Computed values

## Ca2 O4 Pd1 (space group Pbam), Nd on the Ca site (Nd_Ca)
r²SCAN with HSE06 band edges results
remark: further charges may be stable
zero phonon line (hole capture at charge 0): 1.70 eV
relaxation energy (hole capture at charge 0): 0.66 eV
mean phonon energy (hole capture at charge 0): 47 meV
lower bound on the Huang Rhys factor (hole capture at charge 0): 13.9
classical barrier to nonradiative capture (hole capture at charge 0): 0.41 eV
emission peak if radiative (hole capture at charge 0): 1.04 eV